Calculated properties

With r²SCAN, we obtain for monoclinic Al5NiWTi (P2) (+3% uniaxial deformation along [010]) a maximum distance from Ni to its first-shell neighbors of 2.889 angstrom and a mean lateral strain ε_lat of -0.494 %.
Calculations on orthorhombic Cu6Ni5Mn (Immm) with r²SCAN yield a maximum distance from Ni to its first-shell neighbors of 2.555 angstrom.